compound & functional & remark & result \\
\hline
K(110)/Sr-terminated SrHfO3(101) interface & r2SCAN+rVV10 with HSE06 band edges & - & electron barrier 1.80 eV \\
rhombohedral PdCoO2(0001)/cubic CdO(100) interface & r2SCAN+rVV10 with HSE06 band edges & this method failed a lab check: a barrier's change between two metals on one substrate & electron barrier -1.09 eV; hole barrier 1.97 eV \\
cubic TmAu(110)/rhombohedral GaGeTe(0001) interface & r2SCAN+rVV10 with HSE06 band edges & this method failed a lab check: a barrier's change between two metals on one substrate; 4f levels left out & electron barrier 0.33 eV; hole barrier 0.47 eV \\
P63/mmc Ti2AlC(0001) on I-42m NiSi3P4(102) & r2SCAN+rVV10 with HSE06 band edges & this method failed a lab check: a barrier's change between two metals on one substrate & electron barrier 0.33 eV; hole barrier 0.58 eV \\
Ni4B3/AlP(001) & r2SCAN with HSE06 band edges & this method failed its lab check & electron barrier 0.65 eV; hole barrier 1.61 eV \\
NbB on SiGe(001) & r2SCAN with HSE06 band edges & this method failed its lab check & electron barrier 0.60 eV; hole barrier 0.43 eV \\
Ta2AlC/AlP(001) & r2SCAN with HSE06 band edges & this method failed its lab check & electron barrier 0.46 eV; hole barrier 1.80 eV \\
amorphous ZrO1.45N0.36 in contact with MoTe2 monolayer & r2SCAN with hybrid band edges & a learned potential made the glass; this method failed its lab check & electron barrier 1.17 eV; hole barrier 1.595 eV \\